When orthorhombic Fe5ZnAl6 (Cmmm, #65) is calculated with r²SCAN, the states at the Fermi level per eV per atom of its element (Fe 3d) is 0.60, the states at the Fermi level per eV per atom of its element (Zn 3d) is 0.009 and the states at the Fermi level per eV per atom of its element (Al 3p) is 0.11.
We ran r²SCAN on Ag3BiO4 (P-43n) and found that its reflectance (450 nm) is 33 %, its reflectance (550 nm) is 28 %, its reflectance (633 nm) is 22 % and its reflectance (650 nm) is 21 %.
When the O 1s level in h-YInO3 is calculated with HSE06, the binding energy from the valence band top is 526.37 eV.
We ran r²SCAN on tetragonal NiAlGe (P4/nmm, #129) and found that its resistivity times mean free path along worst axis is 19.4 ×10⁻¹⁶ Ω m².
When a (11-20)-oriented hexagonal Sc4SnC2Se surface (P-6m2, #187) (6.8 Å film) is calculated with r²SCAN, the surface energy is 1.43 J/m².
We ran r2SCAN+rVV10 on cubic Sr4As2Se (Fd-3m, #227) and found that its energy above hull is 127 meV/atom, its cohesive energy is 3.90 eV/atom and its density is 3.57 g/cm³.
When triclinic C18H18N4O4 (P-1, #2) is calculated with r2SCAN+rVV10 shifted to the HSE06 gap, the onset of direct absorption at 1 per μm is 3.43 eV, the computed onset above band gap is 0.04 eV, the onset of direct absorption at 10 per μm is 3.75 eV, the direct absorption at 589 nm is 0.00 per μm and the efficiency of an ideal solar cell 0.5 μm thick by direct absorption is 1.5 %.
When Ba3Sb2O8 (R-3m) is calculated with r²SCAN, the volume is 17.6 Å³ per atom.
We ran MS-B86bl on neutral interstitial carbon in orthorhombic Hf3TaN4 (Pmm2, #25) (32-atom cell, from the pure elements) (remark: doubtful: it includes the strain energy of another functional's geometry) and found that its formation energy is 4.13 eV.
When TlH3Cl6 (R3m) is calculated with r2SCAN+rVV10, the volume is 26.1 Å³ per atom.
When orthorhombic BiO(NO3) (Pcca, #54) is calculated with r2SCAN+D4, the shear modulus is 31 GPa and the Young's modulus is 80 GPa.
We ran r²SCAN on orthorhombic MgCd2S3 (Imm2, #44) and found that its elastic constant (C44) is 27.3 GPa, its elastic constant (C55) is 27.4 GPa and its elastic constant (C66) is 10.1 GPa.
We ran r2SCAN with HSE06 band edges on N on O's site in CaTiSiO5 (C2/c) (site 8f at 0.1 0.21 0.62, in the growth that favours it most) (remark: further charges may be stable) and found that its formation energy with Fermi level in mid gap is 2.27 eV.
When Gd2O2Te (I4/mmm) (at 300 K) is calculated with r²SCAN, the median free path (heat carriers) is 6.5 nm, the median speed (heat carriers) is 2.4 km/s and the median lifetime (heat carriers) is 3.2 ps.
We ran r²SCAN on orthorhombic MgSeO4 (Cmce, #64) (at 300 K) and found that its lattice thermal conductivity (a) is 2.1 W/(m K), its lattice thermal conductivity (b) is 2.2 W/(m K) and its lattice thermal conductivity (c) is 2.3 W/(m K).
We ran r²SCAN on tetragonal YScMgRu (P4mm, #99) and found that its resistivity times mean free path along worst axis is 26.4 ×10⁻¹⁶ Ω m².